Simulation summary

* non-crystalline In2O3–SnO2–GeO2 (53.8 mol% In2O3, 38.5 mol% SnO2, 7.7 mol% GeO2): r2SCAN+rVV10 (remark: a learned potential made the glass; this method failed its lab check; its conductivities tend to be low) Allen–Feldman thermal conductivity κ_AF at 300 K 0.759 W/m·K, α(300 K) 0.312 mm²/s
* Mo3Sb7 (Im-3m): HSE06+D3 atomic volume 20.7 Å³/atom
* FeGe2 (iron digermanide) (I4/mcm, tetragonal), T = 300 K: r²SCAN upper cut-off frequency enclosing 50% of the integrated spectral thermal conductivity κ(ω) 78 1/cm, upper cut-off frequency enclosing 90% of the integrated spectral thermal conductivity κ(ω) 196 1/cm
* ZnRuO4 (zinc ruthenium oxide) (P2/c, monoclinic), (110) facet, top layer O, then O: r²SCAN half the trace of the surface stress tensor (tensile positive) 1.4 N/m
* Cs4PbU3S12 (Im-3m): r2SCAN+rVV10 atomic volume 28.9 Å³/atom
* hexagonal NbN(10-10)/cubic SrO(100): r2SCAN+rVV10 (remark: this method failed a lab check: work of separation) work per unit area to separate the interface into two free surfaces 0.606 J m-2
* SrSnP2O8 (C2/m, monoclinic): r²SCAN formation energy -2.63 eV atom⁻¹
* Cs3(CN)2Cl (P-3m1, trigonal): r²SCAN atomic volume 28.2 Å³/atom